DFT results

- AgTi3S6 (space group #163): r2SCAN cell volume (20 atoms) 392.0 Å³
- layered perovskite Sr2Nb2O7 (space group #36): r2SCAN unit cell volume 611.8 Å³, number of formula units Z 4, volume per atom 13.91 Å³
- C5H8Cl8V2O5 (space group #14): rVV10 unit cell volume (Z = 4) 1664 Å³
- KFe3O5 (space group #155): PBE+U unit-cell volume (hexagonal axes) 653.9 Å³, number of formula units Z 6
- PdAu4Ag (space group #216): r2SCAN volume of the unit cell (24 atoms) 444.6 Å³
- RhSn4 (space group #123): r2SCAN unit-cell volume (5 atoms) 120.6 Å³
- Mo3Re (space group #123): PET-OMat-S (machine-learned potential) unit cell volume 62.43 Å³, number of formula units Z 1, volume per atom 15.61 Å³
- pyrochlore AgTaO3 (space group #227): PET-MAD-S 1.6+D3(BJ) (machine-learned potential) cell volume V (80 atoms) 1119 Å³
- Ca3Cd2As4 (space group #12): SOGGA volume of the unit cell (18 atoms) 414.3 Å³
- WRh3Al2 (space group #123): r2SCAN cell volume (Z = 1) 81.82 Å³, volume per atom 13.64 Å³
- HgMg3Te3Se (space group #160): r2SCAN unit cell volume (hexagonal axes) 774.5 Å³, number of atoms in the cell 24
- GaSc2N3 (space group #38): PET-MAD-S 1.6 (machine-learned potential) cell volume 302.0 Å³, number of atoms in the cell 24, volume per atom 12.58 Å³
- orthorhombic KNbO3: PBE unit-cell volume (Z = 2) 134.3 Å³
- TiNbGe (space group #139): r2SCAN conventional cell volume 203.5 Å³, number of formula units Z 4
- RbKNaRhH6 (space group #156): HSE06 unit cell volume 174.3 Å³, number of formula units Z 1
- FrRb4H5 (space group Immm): r2SCAN unit cell volume 572.3 Å³, number of atoms in the cell 20
- TaPd8 (space group #139): PET-MAD-S 1.6 (machine-learned potential) unit cell volume (Z = 2) 272.4 Å³
- β-ZrSi (space group #63): HISS cell volume V (8 atoms) 138.6 Å³
- LBO (LiB3O5) (space group #33): optB88-vdW unit-cell volume 322.6 Å³, number of atoms in the cell 36
- Ba3Pd2Zn7 (space group I4/mmm): r2SCAN unit cell volume (24 atoms) 642.2 Å³, volume per atom 26.76 Å³
- CsRbAg2HfSe4 (space group #3): r2SCAN+rVV10 cell volume 272.4 Å³, number of formula units Z 1
- Al2SnTe (space group #122): r2SCAN unit cell volume 484.6 Å³, number of atoms in the cell 16
- Ba2CaAs2 (space group #156): r2SCAN+rVV10 cell volume 179.5 Å³, number of formula units Z 1, volume per atom 35.90 Å³
- AgIn2Sn (space group #8): PBEsol cell volume V 186.1 Å³, number of formula units Z 2
- Sr2Au3ZnGa4 (space group #115): HSE06 conventional cell volume (10 atoms) 214.2 Å³
- NaCuPu2O8 (space group P-1): r2SCAN unit-cell volume (Z = 1) 152.8 Å³
- Ag4Cu5 (space group #12): EAM (force field) volume of the unit cell 263.0 Å³, number of atoms in the cell 18
- CsGaAs4 (space group #62): r2SCAN+rVV10 cell volume 659.5 Å³, number of formula units Z 4
- Ta2NbMoCo2 (space group #42): r2SCAN+rVV10 conventional cell volume 356.2 Å³, number of formula units Z 4
- AuCu3-type ScIn3: PBEsol cell volume V 88.48 Å³, number of formula units Z 1, volume per atom 22.12 Å³
- Sc7Al (space group #225): r2SCAN volume of the unit cell (Z = 4) 752.0 Å³
- TiSi2 (space group #71): RPBE conventional cell volume (Z = 2) 86.53 Å³